Boltzmann equation in r²SCAN+U run on MgNi2O4 in I4_1/amd, tetragonal (remark: without scattering by spins) finished: ratio of the best direction's lattice thermal conductivity to the worst's at 300 K by the Boltzmann equation in r2SCAN+U = 1.29, lattice thermal conductivity in its worst direction at 300 K by the Boltzmann equation in r2SCAN+U = 18.67 W/(m K), mean lattice thermal conductivity at 300 K by the Boltzmann equation in r2SCAN+U = 22.30 W/(m K)
Boltzmann equation in r²SCAN+U run on Cu2ScO4 in C2/c, monoclinic (remark: without scattering by spins) finished: ratio of the best direction's lattice thermal conductivity to the worst's at 300 K by the Boltzmann equation in r2SCAN+U = 1.39, lattice thermal conductivity in its worst direction at 300 K by the Boltzmann equation in r2SCAN+U = 11.42 W/(m K), mean lattice thermal conductivity in r2SCAN+U at 300 K = 13.24 W/(m K)
Boltzmann equation in r²SCAN+U run on Gd2MoO6 in C2/c, monoclinic (remark: without scattering by spins) finished: ratio of the best direction's lattice thermal conductivity to the worst's at 300 K by the Boltzmann equation in r2SCAN+U = 1.42, lattice thermal conductivity in its worst direction at 300 K by the Boltzmann equation in r2SCAN+U = 2.32 W/(m K), mean lattice thermal conductivity at 300 K by the Boltzmann equation in r2SCAN+U = 2.71 W/(m K), mean lattice thermal conductivity in r2SCAN+U at 300 K in grains of 50 nm = 1.9 W/(m K)
Boltzmann equation in r²SCAN+U run on strontium manganite in Pm-3m, cubic (remark: without scattering by spins) finished: ratio of the best direction's lattice thermal conductivity to the worst's at 300 K by the Boltzmann equation in r2SCAN+U = 1.00, lattice thermal conductivity in its worst direction at 300 K by the Boltzmann equation in r2SCAN+U = 8.24 W/(m K), mean lattice thermal conductivity in r2SCAN+U at 300 K = 8.20 W/(m K)
Boltzmann equation in r²SCAN+U run on Cu5Cr2O10 in P-1 (remark: without scattering by spins) finished: ratio of the best direction's lattice thermal conductivity to the worst's at 300 K by the Boltzmann equation in r2SCAN+U = 1.90, lattice thermal conductivity in its worst direction at 300 K by the Boltzmann equation in r2SCAN+U = 2.11 W/(m K), mean lattice thermal conductivity in r2SCAN+U at 300 K = 2.79 W/(m K)
Boltzmann equation in r²SCAN+U run on MoO(PO4) in Cc, monoclinic (remark: without scattering by spins) finished: ratio of the best direction's lattice thermal conductivity to the worst's at 300 K by the Boltzmann equation in r2SCAN+U = 2.21, lattice thermal conductivity in its worst direction at 300 K by the Boltzmann equation in r2SCAN+U = 3.30 W/(m K), mean lattice thermal conductivity in r2SCAN+U at 300 K = 5.11 W/(m K)